Calculated properties

Task: estimate the r2SCAN result for SrCaLa2Rh (P4/mmm).
Answer: colour CIELAB (L*) 79, colour CIELAB (a*) -1, colour CIELAB (b*) 8 and colour CIELAB (C*) 8

Task: estimate the r2SCAN result for NbPSe (Immm).
Answer: colour CIELAB (L*) 74, colour CIELAB (a*) -1, colour CIELAB (b*) -4 and colour CIELAB (C*) 4

Task: estimate the r2SCAN result for Ti3RhN (Pm-3m).
Answer: colour CIELAB (L*) 78, colour CIELAB (a*) 0.00, colour CIELAB (b*) 4 and colour CIELAB (C*) 4

Q: What does r2SCAN give for ScRuPtZn (Pmmm)?
A: The colour CIELAB (L*) is 79, the colour CIELAB (a*) is -3, the colour CIELAB (b*) is 2 and the colour CIELAB (C*) is 4.

Q: What does r²SCAN+rVV10 give for KGaSb (Pmmn)?
A: The colour CIELAB (L*) is 72, the colour CIELAB (a*) is -2, the colour CIELAB (b*) is -1 and the colour CIELAB (C*) is 2.

Task: estimate the r2SCAN result for ScZrAs2 (R-3m).
Answer: colour CIELAB (L*) 68, colour CIELAB (a*) -3, colour CIELAB (b*) -3 and colour CIELAB (C*) 4

Task: estimate the r2SCAN result for Bi2Ir2O7 pyrochlore.
Answer: colour CIELAB (L*) 42, colour CIELAB (b*) -20 and colour CIELAB (C*) 20

Task: estimate the r2SCAN result for YPd2Zn4 (P42/mnm).
Answer: colour CIELAB (L*) 81, colour CIELAB (a*) 2, colour CIELAB (b*) 6 and colour CIELAB (C*) 6

Task: estimate the r2SCAN result for Mg4In3Ga3 (I-43d).
Answer: colour CIELAB (L*) 93, colour CIELAB (a*) 0.00, colour CIELAB (b*) 0.00 and colour CIELAB (C*) 0.00

Task: estimate the r2SCAN result for LiCo2Ge (Fm-3m).
Answer: colour CIELAB (L*) 79, colour CIELAB (a*) 2, colour CIELAB (b*) 9 and colour CIELAB (C*) 9

Task: estimate the r2SCAN result for La2Au3Zn4Sn (P-4m2).
Answer: colour CIELAB (L*) 80, colour CIELAB (a*) 0.00, colour CIELAB (b*) 6 and colour CIELAB (C*) 6

Task: estimate the r2SCAN result for LaSc2NiIr2Sn3 (Amm2).
Answer: colour CIELAB (L*) 76, colour CIELAB (a*) 0.00, colour CIELAB (b*) -1 and colour CIELAB (C*) 1